Task: estimate the r2SCAN+U result for Cu7PdO6 (C2/m).
Answer: unit cell volume 342.2 Å³ and number of atoms in the cell 28

Q: What does DFT (PBEsol) give for Sc8AgAu3Hg2Al2 (Cm)?
A: The cell volume V (Z = 2) is 625.8 Å³.

Task: estimate the DFT (r2SCAN) result for Ta9C3H8 (P3m1).
Answer: unit-cell volume (20 atoms) 198.2 Å³

Task: estimate the DFT (r2SCAN) result for K4IrO5 (I4).
Answer: cell volume 347.6 Å³ and number of atoms in the cell 20